- Y6RhAu5 (Immm): r2SCAN average Y Bader charge 1.71 e, average Rh Bader charge -1.82 e, average Au Bader charge -1.69 e
- La₅MgIn₃ (P6₃/mcm, no. 193): r2SCAN average La Bader charge 0.99 e, average Mg Bader charge 0.21 e, average In Bader charge -1.72 e
- FeRu₂Ir₉ (P4/mmm, no. 123): r2SCAN average Fe Bader charge 0.89 e, average Ru Bader charge 0.39 e, average Ir Bader charge -0.19 e
- SrNi₃ (Pmmn, no. 59): r2SCAN average Sr Bader charge 1.33 e, average Ni Bader charge -0.44 e
- Ba₂ScInO₆ (Fm3̄m, no. 225): r2SCAN average Ba Bader charge 1.60 e, average Sc Bader charge 2.07 e, average In Bader charge 1.97 e, average O Bader charge -1.20 e
- C₇H₁₆B₉N (Cc, no. 9): r2SCAN+rVV10 average C Bader charge -0.18 e, average H Bader charge -0.32 e, average B Bader charge 0.86 e, average N Bader charge -1.34 e
- Y₅HgSe₄ (I4/m, no. 87): r2SCAN+rVV10 average Y Bader charge 1.73 e, average Hg Bader charge -2.27 e, average Se Bader charge -1.60 e
- C₁₄H₁₂N₆O₆Zn (P2₁/c, no. 14): r2SCAN+rVV10 average Zn Bader charge 1.39 e, average C Bader charge 0.57 e, average O Bader charge -1.26 e, average N Bader charge -1.00 e, average H Bader charge 0.35 e
- Sr₂BeZrS₅ (Cmc2₁, no. 36): r2SCAN average Sr Bader charge 1.55 e, average Be Bader charge 1.67 e, average Zr Bader charge 2.22 e, average S Bader charge -1.40 e
- AcPd2F8 (Immm): r2SCAN average Pd Bader charge 1.40 e, average Ac Bader charge 2.53 e, average F Bader charge -0.66 e
- Bi₂FeHfO₆ (P2₁/c, no. 14): r2SCAN+U average Bi Bader charge 1.93 e, average Fe Bader charge 1.48 e, average Hf Bader charge 2.67 e, average O Bader charge -1.33 e
- LaScZn₃ (Cmcm, no. 63): r2SCAN average La Bader charge 1.26 e, average Sc Bader charge 1.43 e, average Zn Bader charge -0.90 e